Computed values

Within r²SCAN, the niobium indium carbide MAX phase(10-11) surface (P63/mmc, hexagonal) (outermost layer Nb, subsurface C) is found to have a work function φ of 3.55 eV. Within r²SCAN, the orthorhombic ZrPd5(110) surface (Cmmm, orthorhombic) (outermost layer Pd, subsurface Pd and Zr) is found to have a work function φ of 4.54 eV. the tetragonal BaPdIn2Sn(101) surface (I4mm, tetragonal) (outermost layer Ba, subsurface In) was studied in r²SCAN, where its work function φ equals 2.00 eV. Within r²SCAN, the monoclinic YAu8Al2(110) surface (C2/m, monoclinic) (4.0 Å thin film) is found to have a work function φ of 4.55 eV.